At the r²SCAN level, the V(Cu)⁰ defect in TiCu₂P (#141) (lattice site 8e, (x, y, z) = (0, 0.25, 0.28), at the Cu-rich chemical potential) shows a unrelaxed formation energy of 0.71 eV and a change of net moment of 0.0 μB.

At the r²SCAN+U level, the V(Ca)⁰ defect in Ca₃Fe₂O₇ (#36) (Wyckoff position 8b (0.19, 0.24, 0.06), in the Ca-rich limit) shows a unrelaxed formation energy of 9.48 eV and a change of net moment of -2 μB.

According to r²SCAN, the V(Ca)⁰ defect in CaNb₂O₄ (#57) (Ca-rich) has a unrelaxed formation energy of 4.96 eV and a change of net moment of 0.0 μB.

According to r²SCAN, the V(Ba)⁰ defect in Ba₃Ta₄O₁₂ (#229) (Ba-rich) has a unrelaxed formation energy of 3.59 eV and a change of net moment of 0.0 μB.

According to r²SCAN, a neutral Gd vacancy in Gd3Ga5O12 (Ia-3d) (Gd-rich) has a unrelaxed formation energy of 15.68 eV and a change of net moment of 4 μB.

At the r²SCAN level, a neutral Zn vacancy in kesterite Ag2ZnGeS4 (I-4) (Zn-rich) shows a unrelaxed formation energy of 3.85 eV.

According to r²SCAN+rVV10, the V(S)⁰ defect in ordered Sb₂Se₂.₆₂₅S₀.₃₇₅ (#2) (2i site at (0.12, 0.81, 0.3), S-rich conditions) has a unrelaxed formation energy of 2.11 eV and a change of net moment of 0.0 μB.

According to r²SCAN, the V(Mn)⁰ defect in orthorhombic MnCoGe (Mn-rich) has a unrelaxed formation energy of 2.04 eV.

According to r²SCAN, the v(Ag)⁰ defect in BaAg₂CuV₂O₈ (#2) (2i site at (0.29, 0.59, 0.09), Ag-rich conditions) has a unrelaxed formation energy of 1.23 eV and a change of net moment of 1 μB.

At the r²SCAN level, the V(Sb)⁰ defect in SrMnSbF (#129) (Sb-rich) shows a unrelaxed formation energy of 3.52 eV and a change of net moment of 1 μB.

According to r²SCAN, the V(Rh)⁰ defect in La₂RhIn₈ (#123) (Rh-rich) has a unrelaxed formation energy of 2.24 eV and a change of net moment of 0.0 μB.

At the r²SCAN level, the V(Ge)⁰ defect in Sc₄Rh₇Ge₆ (#229) (Ge-rich) shows a unrelaxed formation energy of 3.23 eV and a change of net moment of 0.0 μB.

At the r²SCAN level, a neutral Cu vacancy in Gd3CuO6 (P-1) (Cu-rich) shows a unrelaxed formation energy of 6.09 eV and a change of net moment of 1 μB.

According to r²SCAN, the V(Ag)⁰ defect in Ca₆Ir₂Ag (#71) (Wyckoff position 2b (0, 0.5, 0.5), in the Ag-rich limit) has a unrelaxed formation energy of 1.36 eV and a change of net moment of 0.0 μB.

At the r²SCAN+rVV10 level, a neutral Ga vacancy in Ga4AlSb5 (R3m) (site 3a at 0 0 0.6, Ga-rich) shows a unrelaxed formation energy of 2.93 eV.

According to r²SCAN, the V(Si)⁰ defect in Sc₅Si₃ (#193) (Si-rich) has a unrelaxed formation energy of 3.30 eV.

According to r²SCAN, the V(Sr)⁰ defect in Sr₅Ir₃O₁₂ (#189) (Wyck. 3f, frac. coords [0.28, 0, 0], Sr-rich regime) has a unrelaxed formation energy of 6.78 eV and a change of net moment of 0.1 μB.

At the r²SCAN level, the V(Bi)⁰ defect in BiTa₃O₉ (#11) (Bi-rich) shows a unrelaxed formation energy of 9.20 eV and a change of net moment of 1 μB.

According to r²SCAN, the V(O)⁰ defect in TiSn₄O₁₀ (#2) (2i site at (0.29, 0.42, 0.14), O-rich conditions) has a unrelaxed formation energy of 4.99 eV and a change of net moment of 0.0 μB.

According to r²SCAN, the V(Gd)⁰ defect in E-type Gd₂Si₂O₇ (#62) (Gd-rich) has a unrelaxed formation energy of 17.01 eV and a change of net moment of 4 μB.

According to r²SCAN, the V(P)⁰ defect in ordered In₀.₂₅Al₀.₇₅P (#215) (P-rich) has a unrelaxed formation energy of 4.69 eV and a change of net moment of 1 μB.

At the r²SCAN level, a neutral Ta vacancy in θ-TaN (P-6m2) (Ta-rich) shows a unrelaxed formation energy of 4.95 eV.

At the r²SCAN level, a neutral Ag vacancy in alpha-AgGaO2 (R-3m) (Ag-rich) shows a unrelaxed formation energy of 1.74 eV.